At the GGA-PBEsol level, tetragonal ScB2C2 [#127] shows a density of states within about 0.2 eV of the Fermi energy of 0.172 states/eV per atom, a Voigt–Reuss–Hill shear modulus of 118.0 GPa, a Young's modulus (Voigt–Reuss–Hill average) of 294.6 GPa, an elastic modulus C11 of 576.0 GPa, an elastic modulus C12 of 283.8 GPa and an elastic modulus C13 of 13.59 GPa.
At the WC level, Ti2AlC MAX phase [P63/mmc] shows a density of states within about 0.2 eV of the Fermi energy of 0.335 states/eV per atom.
At the GGA-PBE level, a (010) film of RhSi (about 9 Å thick, with Ir for the outermost Rh) shows a density of states within about 0.2 eV of the Fermi energy of 0.293 states/eV per atom.
According to r²SCAN, VFe2Cd [Fm-3m] (remark: doubtful) has a density of states within about 0.2 eV of the Fermi energy of 1.071 states/eV per atom, a ⟨vF⟩ of 2.272 10⁵ m/s, a spin polarisation near the Fermi level of -42.35 % and a maximum local spin moment of 2.652 μB.
According to GGA-PBEsol, MoP [P-6m2] has a density of states within about 0.2 eV of the Fermi energy of 0.391 states/eV per atom and a ⟨vF⟩ of 6.223 10⁵ m/s.
According to r²SCAN, hexagonal Cu2La [#191] (+2.4% uniaxial strain along [0001]) has a density of states within about 0.2 eV of the Fermi energy of 0.594 states/eV per atom, a ⟨vF⟩ of 5.600 10⁵ m/s, a free-carrier plasma energy averaged over all directions of 5.205 eV, an ωp (basal plane) of 5.598 eV, a free-carrier plasma energy in the c direction of 4.312 eV and a ⟨ρλ⟩ (orientational average) of 11.47 10⁻¹⁶ Ω m².
According to LDA, cubic InRh2Ti [#225] (on the lattice of TiCu2In) has a density of states within about 0.2 eV of the Fermi energy of 0.848 states/eV per atom and a ⟨vF⟩ of 2.545 10⁵ m/s.
According to PBEsol+SOC, orthorhombic Ru3Pt [#47] has a density of states within about 0.2 eV of the Fermi energy of 1.013 states/eV per atom and a ⟨vF⟩ of 4.613 10⁵ m/s.
At the GGA-PBE level, orthorhombic ordered Zr0.75Hf0.25N [#65] (on the lattice of Zr3TiN4) shows a density of states within about 0.2 eV of the Fermi energy of 0.325 states/eV per atom.
At the r2SCAN+SOC level, α-Sn [#227] shows a density of states within about 0.2 eV of the Fermi energy of 0.039 states/eV per atom.
According to MS2, fluorite-type LaH2 [#225] has a density of states within about 0.2 eV of the Fermi energy of 0.303 states/eV per atom and a ⟨vF⟩ of 5.331 10⁵ m/s.
According to r²SCAN, TaMoC2 [P-6m2] has a density of states within about 0.2 eV of the Fermi energy of 0.491 states/eV per atom, a ⟨vF⟩ of 3.774 10⁵ m/s, a Voigt–Reuss–Hill shear modulus of 190.2 GPa, a Young's modulus (Voigt–Reuss–Hill average) of 479.0 GPa, an elastic modulus C11 of 569.1 GPa and an elastic modulus C12 of 216.9 GPa.
According to LDA, tetragonal Al3Ti [#139] (on the lattice of VAl3) has a density of states within about 0.2 eV of the Fermi energy of 0.419 states/eV per atom and a ⟨vF⟩ of 4.603 10⁵ m/s.
According to GGA-PBEsol, CdPd [P-6m2] has a density of states within about 0.2 eV of the Fermi energy of 0.410 states/eV per atom, a ⟨vF⟩ of 7.801 10⁵ m/s, a free-carrier plasma energy averaged over all directions of 6.673 eV, an ωp (basal plane) of 6.389 eV, a free-carrier plasma energy in the c direction of 7.208 eV and a ⟨ρλ⟩ (orientational average) of 9.818 10⁻¹⁶ Ω m².
According to GGA-PBE, cubic Mo3Si [#223] (on the lattice of V3Si) has a density of states within about 0.2 eV of the Fermi energy of 0.448 states/eV per atom.
According to r²SCAN, WMo [Imma] (+2.4% uniaxial strain along [010]) has a density of states within about 0.2 eV of the Fermi energy of 0.488 states/eV per atom.
At the r²SCAN level, B2 MgAg [Pm-3m] (+4.5% biaxial strain in the (001) plane) shows a density of states within about 0.2 eV of the Fermi energy of 0.279 states/eV per atom, a ⟨vF⟩ of 12.95 10⁵ m/s, a free-carrier plasma energy averaged over all directions of 8.517 eV, an ωp (basal plane) of 8.540 eV, a free-carrier plasma energy in the c direction of 8.472 eV and a ⟨ρλ⟩ (orientational average) of 9.386 10⁻¹⁶ Ω m².
According to GGA-PBEsol, HfWN [P3m1] (on the lattice of HfWC) has a density of states within about 0.2 eV of the Fermi energy of 0.368 states/eV per atom, a ⟨vF⟩ of 5.901 10⁵ m/s, a free-carrier plasma energy averaged over all directions of 5.197 eV, an ωp (basal plane) of 4.903 eV, a free-carrier plasma energy in the c direction of 5.740 eV and a ⟨ρλ⟩ (orientational average) of 11.74 10⁻¹⁶ Ω m².
Measurements on Hf (A3, P63/mmc) find a Young's modulus of 137 GPa. Measurements on Hf (P63/mmc) find a shear modulus of 56 GPa (293 K). At the GGA-PBEsol level, face-centered cubic Hf shows a density of states within about 0.2 eV of the Fermi energy of 1.425 states/eV per atom, a ⟨vF⟩ of 4.776 10⁵ m/s, a Voigt–Reuss–Hill shear modulus of 47.50 GPa, a Young's modulus (Voigt–Reuss–Hill average) of 124.5 GPa, an elastic modulus C11 of 148.0 GPa and an elastic modulus C12 of 90.32 GPa.
According to GGA-PBE, tetragonal OsO2 [#136] (+3% biaxial strain in the (001) plane, other dimensions held) has a density of states within about 0.2 eV of the Fermi energy of 0.549 states/eV per atom.
At the r²SCAN level, Si3C2Ge [I-4m2] shows a density of states within about 0.2 eV of the Fermi energy of 0.186 states/eV per atom.
At the GGA-PBEsol level, Li2RhGa [F-43m] shows a density of states within about 0.2 eV of the Fermi energy of 0.326 states/eV per atom, a ⟨vF⟩ of 7.829 10⁵ m/s, a Voigt–Reuss–Hill shear modulus of 39.21 GPa, a Young's modulus (Voigt–Reuss–Hill average) of 103.0 GPa, an elastic modulus C11 of 116.3 GPa and an elastic modulus C12 of 79.94 GPa.
At the GGA-PBEsol level, WC-type MoC shows a density of states within about 0.2 eV of the Fermi energy of 0.212 states/eV per atom, a ⟨vF⟩ of 5.659 10⁵ m/s, a free-carrier plasma energy averaged over all directions of 4.296 eV, an ωp (basal plane) of 4.458 eV, a free-carrier plasma energy in the c direction of 3.951 eV and a ⟨ρλ⟩ (orientational average) of 16.08 10⁻¹⁶ Ω m².
At the revPBE level, tetragonal AlLaGe [#109] (+3.6% biaxial strain in the (001) plane, other dimensions held) shows a density of states within about 0.2 eV of the Fermi energy of 0.327 states/eV per atom, a strain-induced change in total energy of 23.73 meV/atom and a ⟨σ∥⟩ (tension positive) of 3.842 GPa.
As measured, unstrained Ag (Fm-3m) has a plasma energy of 9.2 eV (optical constants), a plasma energy of 9.1 eV (Drude model parameter) and a plasma energy of 9.2 eV (Drude fit with constant interband permittivity). According to WC, cubic Ag [#225] (-2% biaxial strain in the (001) plane) has a density of states within about 0.2 eV of the Fermi energy of 0.258 states/eV per atom, a ⟨vF⟩ of 14.50 10⁵ m/s, a free-carrier plasma energy averaged over all directions of 9.318 eV, an ωp (basal plane) of 9.316 eV, a free-carrier plasma energy in the c direction of 9.323 eV and a ⟨ρλ⟩ (orientational average) of 8.420 10⁻¹⁶ Ω m².
According to optB88-vdW, a sheet of Pt3Se4Te2 (two layers, turned 180°, Se over Te) (remark: doubtful) has a density of states within about 0.2 eV of the Fermi energy of 0.266 states/eV per atom.
At the GGA-PBEsol level, tetragonal Al2AgTi [#123] shows a density of states within about 0.2 eV of the Fermi energy of 0.560 states/eV per atom, a ⟨vF⟩ of 3.754 10⁵ m/s, a Voigt–Reuss–Hill shear modulus of 50.24 GPa, a Young's modulus (Voigt–Reuss–Hill average) of 131.9 GPa, an elastic modulus C11 of 200.8 GPa and an elastic modulus C12 of 51.45 GPa.
According to GGA-PBE, tetragonal Ru2LaSi2 [#139] has a density of states within about 0.2 eV of the Fermi energy of 0.464 states/eV per atom.
According to GGA-PBE, an orthorhombic FeCo(100) slab [#65] (5.6 Å film) has a density of states within about 0.2 eV of the Fermi energy of 1.142 states/eV per atom, a spin polarisation near the Fermi level of -64.03 % and a maximum local spin moment of 2.812 μB.
At the LDA level, hexagonal Ni3C [#182] (on the lattice of Ni3N) shows a density of states within about 0.2 eV of the Fermi energy of 0.647 states/eV per atom.
At the AM05 level, B2 AlIr (at 2 GPa) (remark: doubtful) shows a density of states within about 0.2 eV of the Fermi energy of 0.225 states/eV per atom.
According to PW91, Ti2CSn MAX phase [P63/mmc] has a density of states within about 0.2 eV of the Fermi energy of 0.458 states/eV per atom.